First-principles data

Au$_{2}$Be in #139 by DFT (PBEsol) => unit cell volume (6 atoms) 83.82 Å³
SnNi$_{4}$V$_{4}$Si$_{3}$ in #215 by MACE-MPA-0 (machine-learned potential) => unit cell volume (12 atoms) 174.1 Å³
AlSr$_{3}$O$_{4}$F in #140 by r2SCAN meta-GGA => unit cell volume (Z = 4) 509.0 Å³, volume per atom 14.14 Å³
Au$_{6}$AsPO$_{8}$ in #195 by SevenNet-l3i5 (machine-learned potential) => unit cell volume (Z = 1) 249.0 Å³
NiAs-type BiNi by MACE-MPA-0 (machine-learned potential) => unit cell volume (Z = 2) 79.76 Å³
Cu$_{7}$Nb in #225 by DFT (PBEsol) => unit cell volume 399.3 Å³, number of atoms in the cell 32
La$_{2}$Sr$_{3}$O$_{6}$ in #139 by SevenNet-0 (machine-learned potential) => unit cell volume 433.6 Å³, number of atoms in the cell 22, volume per atom 19.71 Å³
Al$_{6}$MoZr in #123 by r²SCAN+rVV10 => unit cell volume 127.6 Å³, number of formula units Z 1
TcCoLi$_{2}$O$_{4}$ in #8 by r²SCAN+U => unit cell volume (32 atoms) 297.6 Å³
beta-Cs$_{2}$SO$_{4}$ by HSE06+D3 => unit cell volume (28 atoms) 549.4 Å³, volume per atom 19.62 Å³
KPd2Se3 in R-3m by optB86b-vdW => unit cell volume (hexagonal axes) 895.3 Å³, number of atoms in the cell 36, volume per atom 24.87 Å³
TiZrS$_{4}$ in #18 by DFT (PBE) => unit cell volume 253.7 Å³, number of formula units Z 2